Calculated properties

Within r²SCAN+U, Ba2PuO10P2 (space group No. 12) is found to have a sizes of spin moments (with spin-orbit coupling, Pu) of 1.56 μB and a net spin moment (with spin-orbit coupling) of 1.92 μB per formula unit.

SrHSCl (space group No. 186) was studied in DFT-PBEsol (remark: without LO-TO splitting), where its highest zone-center phonon equals 2632 cm⁻¹.

Zn2Ca6N (space group No. 225) was studied in DFT (r2SCAN), where its magnetic moment equals 0.09 μB per atom.

Sm3MnGaS7 (space group P63) was studied in hybrid DFT (HSE06) (remark: 4f levels left out), where its computed band gap equals 2.81 eV.

Within r²SCAN+U, Mn4Sr7O12 (space group No. 14) is found to have a largest spin moment within a sphere of 3.51 μB and a best other order less best altermagnet of -54 meV per magnetic atom.

WVO4 (space group No. 65) was studied in r²SCAN+U, where its energy above hull equals 0.0 meV/atom and its density equals 7.57 g/cm³.

Within DFT (r2SCAN), a (40-1)-oriented VNb2Se4 surface (space group No. 12) (outermost layer Se, subsurface Nb, Se and Nb) is found to have a work function of 4.87 eV.

NiIr2Ge (space group No. 69) was studied in DFT (r2SCAN), where its reflectance (450 nm) equals 55 %, its reflectance (550 nm) equals 56 %, its reflectance (633 nm) equals 60 % and its reflectance (650 nm) equals 62 %.

Within r²SCAN+DMFT at 600 K, Ti6ZnN4 (space group No. 63) is found to have a magnetic ions' share of the states at the poorer edge of the gap by DMFT, taken as 0 if there is no gap or a wide band sets it of 0.00 %.

InAu2CuO6 (space group No. 15) was studied in r²SCAN+rVV10 shifted to the HSE06 gap, where its computed onset above band gap equals 0.24 eV, its onset of direct absorption at 10 per μm equals 2.24 eV, its direct absorption at 589 nm equals 2.2 per μm and its efficiency of an ideal solar cell 0.5 μm thick by direct absorption equals 17.8 %.

Ca2ZrSe4 (space group Pbam) (at 300 K) was studied in r²SCAN+rVV10, where its lattice thermal conductivity (a) equals 1.2 W/(m K), its lattice thermal conductivity (b) equals 0.89 W/(m K) and its lattice thermal conductivity (c) equals 2.5 W/(m K).

Within DFT (r2SCAN), GaPdSrBa (space group No. 160) (under 4 GPa) is found to have a lattice constant a of 4.377 Å, a lattice constant c of 22.53 Å, a density of 5.344 g/cm³, a mean distance to the nearest neighbour of 2.887 Å, a shortest distance from Ga to its first shell of neighbours of 2.527 Å and a longest distance from Ga to its first shell of neighbours of 2.527 Å.